We ran r²SCAN on Cu2SO4 (C2/c) and found that its electronic part of the relative permittivity (ε_el) is 3.26, its lattice contribution to the static dielectric constant is 3.36, its optical refractive index is 1.81, its double refraction is 0.070, its sub-bandgap reflectance is 0.083 and its electronic polarizability α_e is 9.32 Å³ per formula unit.
We ran r²SCAN on Pd2RhSi (Fmmm) and found that its product of resistivity and electron mean free path along the least favourable axis is 17.7 ×10⁻¹⁶ Ω m².
When double-layer AuI is calculated with r2SCAN+rVV10, the interlayer separation energy is 0.27 J m-2, the interlayer shear stiffness is 14.5 GPa/nm and the vertical gap between the layers' outermost atomic centres is 2.769 Å.
When CuAt (I4/m) is calculated with r2SCAN+rVV10, the theoretical density is 7.30 g/cm3.
We ran r²SCAN on La3Mg2Ga (P-3m1) and found that its Im ε_inter at ħω = 0.5 eV is 46, its Im ε_inter at ħω = 0.75 eV is 25, its Im ε_inter at ħω = 1 eV is 32, its Im ε_inter at ħω = 1.25 eV is 34, its Im ε_inter at ħω = 1.5 eV is 31 and its Im ε_inter at ħω = 2 eV is 22.
We ran r²SCAN on Na3NbF7 (Cm) and found that its effective valence band density of states (300 K) is 1.6e+21 per cm³.
When Cs2TlVF6 (R-3m) is calculated with r2SCAN+U shifted to the HSE06 gap, the direct-transition absorption onset at α = 10 × 10⁴ cm⁻¹ is 7.36 eV, the direct absorption coefficient at 589 nm is 0.00 per μm and the photovoltaic efficiency limit of a 0.5 μm film from direct optical transitions is 0.1 %.
We ran r²SCAN on NaNdS2 (R-3m) (remark: 4f levels left out) and found that its energy above hull (E_hull) is 0.0 meV/atom and its theoretical density is 3.93 g/cm3.
When FrCoO2 (Cmcm) is calculated with r2SCAN+U, the energy above hull (E_hull) is 17 meV/atom, the theoretical density is 5.58 g/cm3 and the SOC-corrected formation energy is -1.346 eV/atom.
We ran r²SCAN on WN2 (P-6m2) and found that its unit-cell parameter a is 2.910 Å, its unit-cell edge length c is 3.893 Å, its theoretical density is 12.32 g/cm3, its average nearest-neighbour interatomic distance is 1.640 Å, its minimum first-shell coordination distance d_min of W is 2.087 Å and its distance from W to its farthest first-shell neighbor is 2.087 Å. When WN2 (phase not stated) is measured, the density is 7.7 g/cm³ (298 K).
When CoRhGe2 (P2_1/c) is calculated with r²SCAN, the formation energy is -0.32 eV/atom.
We ran r²SCAN on G-phase Ta6Co16Ge7 and found that its K_0 is 221 GPa.
We ran r²SCAN on ScZrPSe (R3m) and found that its spectral reflectance R(λ) at 450 nm is 33 %, its spectral reflectance R(λ) at 550 nm is 33 %, its spectral reflectance R(λ) at 633 nm is 41 % and its spectral reflectance R(λ) at 650 nm is 44 %.
When CoGe(100) [C2/m]/InP(110) [F-43m] is calculated with r2SCAN+rVV10 (remark: this method failed a lab check: work of separation), the work of interfacial separation is 1.67 J m-2.
We ran GGA-PBEsol on Ti17CrO3 (R3m) and found that its max. atomic moment is 2.33 μB, its saturation magnetization is 0.00 T, its magnitude of the spin polarisation P at the Fermi energy is 0.00 % and its magnetic energy difference ΔE = E_other − E_FM (lowest-energy other order) is -26 meV per magnetic atom.
We ran r²SCAN on Rh3BiTe (Pmc2_1) and found that its spectral width of the indefinite-permittivity range is 0.00 eV and its average imaginary part of the interband relative permittivity (800–2500 nm) is 34.
When ScTi2Al5 (I4/mmm) is calculated with r²SCAN, the formation energy is -0.46 eV/atom.
We ran r²SCAN on Eu3WO6Cl3 (P6_3/m) and found that its EFG V_zz (W) is -50.1 ×10²¹ V/m², its quadrupole asymmetry parameter for tungsten is 0.00, its EFG V_zz (O) is 2.65 ×10²¹ V/m², its quadrupole asymmetry parameter for oxygen is 0.73, its modulus of the oxygen nuclear quadrupole coupling e²Qq/h is 1.64 MHz and its frequency of the uppermost O NQR line is 0.453 MHz.
We ran DD-RSH-CAM on a Vac_{N} center in Ba2Si5N8 (Pmn2_1) (at (0, 0.8, 0.84), Wyckoff 2a) and found that its double donor level (2+/+) above E_v is 1.06 eV, its double donor level (2+/+) below E_c is 3.85 eV, its donor level (+/0) above E_v is 3.55 eV, its donor level (+/0) below E_c is 1.36 eV, its acceptor level (0/−) above E_v is 3.93 eV and its acceptor level (0/−) below E_c is 0.98 eV.
When the Nb5Te4 (110) surface (I4/m) (Te-terminated, with Nb beneath) is calculated with r²SCAN, the vertical relaxation of surface tellurium (negative towards the centre of the slab) is 0.01 Å.
When a disordered solid solution of BeS0.754Se0.246 (F-43m) is calculated with r²SCAN, the mean first-shell distance R for Be–S pairs is 2.12 Å and the mean first-shell distance R for Be–Se pairs is 2.20 Å.
We ran HSE on Cr2Am(P2O7)2 (P-1) and found that its computed E_g^dir is 1.81 eV.
When CdV2O(PO4)2 (Pnma) is calculated with r2SCAN+U shifted to the HSE06 gap, the computed absorption onset relative to the band gap is 0.13 eV, the direct absorption coefficient at 589 nm is 0.00 per μm and the photovoltaic efficiency limit of a 0.5 μm film from direct optical transitions is 7.8 %.
When CuCd2GaSe4 (I-4) ((110) plane strained biaxially by -1.2%) is calculated with r²SCAN, the lowest ω_opt(Γ) (< 0 if imaginary) is 46.76 cm⁻¹.
When C2H11N2O4P (P2_1/c) is calculated with HSE, the computed VBM–CBM gap is 6.84 eV.
We ran LAK on MgZrCo2 (Fm-3m) and found that its formation energy is 0.03 eV/atom.
When Tl2TeBr6 (P4/mnc) is calculated with r2SCAN+rVV10, the d_NN(Te–Br) is 2.70 Å and the d_NN(Tl–Br) is 3.42 Å.
When V2Co3Al (Cmmm) is calculated with r²SCAN, the cell volume per atom is 11.8 Å³ per atom.
When SnNb6S8 (P-3) is calculated with r²SCAN (remark: metallic, and in good metals electrons carry most of the heat), the Pugh ratio (K/G) is 1.64, the longitudinal wave velocity is 5.76 km/s, the S-wave velocity V_S is 3.34 km/s, the average sound speed v_avg is 3.71 km/s, the Debye temperature (Θ_D) is 420 K and the minimum lattice thermal conductivity is 1.0 W/m·K.
When MgIn2S4 (Pnma) is calculated with r²SCAN, the average volume of magnesium atoms by Bader partitioning is 6.1 Å³, the average volume of indium atoms by Bader partitioning is 16.8 Å³ and the average volume of sulfur atoms by Bader partitioning is 29.5 Å³.
We ran vdW-DF-C09 on Zr3S2Se4 (R3) (+2% uniaxial deformation along [0001]) and found that its computed direct band gap is 1.085 eV.
We ran HSE on Nb on Al's site in monoclinic AlNbO4 (C2/m) and found that its double donor level (2+/+) above E_v is 3.61 eV and its double donor level (2+/+) below E_c is 1.51 eV.